With hybrid DFT (HSE06), we obtain for Cu on Ti's site in tetragonal BaTiO3 [P4mm] (remark: further charges may be stable; By its imaginary polar vibration the perfect crystal would distort at 0 K, and these numbers are for the undistorted form) a zero-phonon line for hole capture in charge state -3 of 2.75 eV, an E_rel (h⁺ capture at q = -3) of 0.95 eV, a mean phonon energy E_ph for capture of a hole by the -3 charge state of 73 meV, a HR factor S, lower limit (h⁺ capture, charge state -3) of 13.1, a classical barrier ΔE_b for non-radiative hole capture in the -3 charge state of 0.86 eV and a luminescence band maximum for radiative capture of a hole by the defect with charge -3 of 1.81 eV.